Computed values

Q: What does DFT (r2SCAN) give for Ra$_{2}$ScIrO$_{6}$ (space group Fm-3m, No. 225)?
A: The spontaneous magnetization is 0.17 T and the electron spin polarisation at ε$_{F}$ is -100 %.

Q: What does r2SCAN shifted to the HSE06 gap give for CsLiCdF$_{4}$ (space group P2$_{1}$/m, No. 11)?
A: The photon energy at which the direct absorption coefficient reaches 1 μm⁻¹ is 6.81 eV, the theoretical blueshift of the absorption onset from the bandgap is 0.25 eV, the photon energy at which the direct absorption coefficient reaches 10 μm⁻¹ is 7.38 eV, the direct contribution to the absorption coefficient at 589 nm is 0.00 per μm and the photovoltaic efficiency limit of a 0.5 μm film from direct optical transitions is 0.0 %.

Q: What does r2SCAN+rVV10 give for the hexagonal Nb$_{2}$AlC(0001)/α-Cr$_{2}$O$_{3}$(0001) interface (remark: this method failed a lab check: work of separation)?
A: The work of separation (WoS) is 2.77 J m-2.

Task: estimate the DFT (r2SCAN) result for Cs$_{3}$PO$_{4}$ (space group Pnma, No. 62).
Answer: average on-site force constant of Cs 42 N/m, average on-site force constant of P 942 N/m and average on-site force constant of O 275 N/m

Task: estimate the DFT (r2SCAN) result for LaNi2Ga2 (space group Fddd).
Answer: average atomic basin volume of lanthanum from Bader analysis 21.9 Å3, average atomic basin volume of nickel from Bader analysis 15.6 Å3 and average atomic basin volume of gallium from Bader analysis 17.8 Å3

Task: estimate the HSE06+BSE result for MnTiF$_{6}$ (space group Fm-3m, No. 225).
Answer: lowest direct exciton binding energy 1.601 eV

Task: estimate the r2SCAN+U+rVV10 result for Bi$_{2}$FeF$_{8}$ (space group C2/m, No. 12).
Answer: energy above hull (E$_{hull}$) 50 meV atom⁻¹, mass density 7.95 g/cm³ and formation energy with SOC -2.458 eV/atom

Task: estimate the DFT (r2SCAN) result for Ni4PdN (space group C2/c).
Answer: enthalpy of formation 0.05 eV/atom

Task: estimate the r2SCAN+rVV10 result for GdH$_{2}$Br (space group R-3m, No. 166).
Answer: C11 133 GPa, C12 32.3 GPa, C13 8.7 GPa, C33 43.9 GPa, C44 10.1 GPa and C14 -2.9 GPa

Task: estimate the DFT (r2SCAN) result for AlTaO4 (space group I41md).
Answer: lowest ω$_{opt}$(Γ) (< 0 if imaginary) 107.2 cm^-1, direction-averaged optical dielectric constant 4.304, directionally averaged long-wavelength refractive index 2.075 and birefringence Δn (n$_{e}$ − n$_{o}$) 0.027

Task: estimate the r2SCAN+rVV10 result for C4H2N3O4Rb (space group P21/c).
Answer: specific heat at constant volume at 298 K 0.695 J/(g K)

Q: What does HSE06 + SOC give for conduction electrons in CuAlHfS$_{4}$ (space group Imma, No. 74)?
A: The thermoelectric power (TEP) at 600 K with doping of 1e+18 per cubic centimetre is -454 μV K⁻¹, the thermoelectric power (TEP) at 600 K with doping of 1e+19 per cubic centimetre is -262 μV K⁻¹ and the thermoelectric power (TEP) at 600 K with doping of 1e+20 per cubic centimetre is -111 μV K⁻¹.

Task: estimate the r2SCAN with HSE06 band edges result for Be on B's site in LaSiBO5 (space group P31).
Answer: 0–0 transition energy for electron capture starting from charge state 0 5.56 eV, lattice reorganization energy λ (e⁻ capture, initial q = 0) 1.49 eV, average vibrational quantum for electron capture by a centre of charge 0 92 meV, Huang–Rhys factor S (lower bound, electron capture, q = 0) 16.2, classical electron capture barrier for charge state 0 2.78 eV and peak photon energy emitted if electron capture by the 0 charge state is radiative 4.07 eV

Task: estimate the r2SCAN+U result for V$_{2}$SiO$_{5}$ (space group Fddd, No. 70).
Answer: C44 50.7 GPa, C55 56.0 GPa and C66 107 GPa

Task: estimate the r2SCAN+rVV10 result for the (01-18) surface of HgCdTe2 (space group R3m) (ending in HgCdTe2 over HgCdTe2).
Answer: surface energy γ̄ (mean of top and bottom surfaces) 0.31 J m-2 and isotropic part of the mean tensile surface stress 0.4 N/m

Q: What does DFT (r2SCAN) give for CrB-type ThRu?
A: The shear modulus is 32.4 GPa, the elastic modulus is 89.0 GPa, the Poisson ratio (ν) is 0.38, the mass density is 12.4 g/cm³, the K is 116 GPa and the universal anisotropy index (5G_V/G$_{R}$ + K$_{V}$/K$_{R}$ − 6) is 0.87.